MgNb₂O₆(110)/SrSi₆N₈(010) interface | r2SCAN+rVV10 | ideal work of separation: 1.51 J m-2 | shortest distance across the interface: 1.66 Å | interface dipole: -0.32 eV
ordered In₀.₄Al₀.₆As (space group I-4m2) | PBEsol | V/N: 24.9 Å^3/atom
Sr₂Pt₃AgBi₄ intermetallic (space group P-4m2) | r2SCAN+rVV10 | CIELAB lightness: 70 | CIELAB a* (+ red, − green): 6 | CIELAB b* (+ yellow, − blue): -2 | C*ab: 7
Ac₂SeO₆ (space group Fm-3m) | HSE06 | theoretical band gap Eg: 4.71 eV
ordered Hf₀.₅Zr₀.₅O₂ (space group Pc), P hopping between interstitial positions, ordered ferroelectric, q = -1 | r²SCAN | E_mig along [0 0 1]: 0.61 eV | Em in the (0 1 0) plane (upper bound): 1.29 eV | upper bound to the energy barrier for migration in three dimensions: 1.83 eV
Mg2ZnSeTe2 (space group I-4m2) | PET-MAD-S 1.6 (machine-learned potential) (remark: without LO-TO splitting) | highest Γ-point phonon frequency: 307 cm⁻¹
MgZn₂MnO₄ (magnesium zinc manganese oxide) (space group I-42m) | r2SCAN+U | net magnetic moment μ: 0.00 μB/atom
AgCuFeO₄ (silver copper iron oxide) (space group C2/m) | r2SCAN+U | shear modulus: 24 GPa | elastic modulus: 67 GPa
Si_(Ga,In) at the TiN(001)/In₀.₅Ga₀.₅As(001) interface, 0.72×10¹⁴ per cm² | r²SCAN (remark: a nearly equal site gives another shift; the Fermi level reaches a band edge; an idealized interface; this method failed its lab check on Si and Ge) | change in electron barrier height upon doping: -0.37 eV
ordered MgS₀.₅Te₀.₅ (space group I-42d), at 2 GPa | GW (G₀W₀@PBEsol) | theoretical minimum direct band gap: 3.926 eV
Ti₃VC₂P₂ (space group P-3m1), +1.2% uniaxial strain along [0001] | HSE06 | theoretical band gap Eg: 0.00 eV
CaCo₂Si₂N (space group I4/mmm) | PBEsol (remark: without LO-TO splitting) | highest Γ-point phonon frequency: 966 cm⁻¹